{"compound": "NiTi2S4", "space_group": "Cm, monoclinic", "method": "DFT (r2SCAN)", "wavelength of the reflectance dip [nm]": 510, "reflectance at the dip minimum [%]": 37}
{"compound": "YPdBC", "space_group": "P4/nmm, tetragonal", "method": "DFT (r2SCAN)", "wavelength of the reflectance dip [nm]": 670, "reflectance at the dip minimum [%]": 39}
{"compound": "Mg2PdBi", "space_group": "Pmma, orthorhombic", "method": "DFT (r2SCAN)", "wavelength of the reflectance dip [nm]": 480, "reflectance at the dip minimum [%]": 56}
{"compound": "La2Ga7Al", "space_group": "P-4m2", "method": "DFT (r2SCAN)", "wavelength of the reflectance dip [nm]": 510, "reflectance at the dip minimum [%]": 61}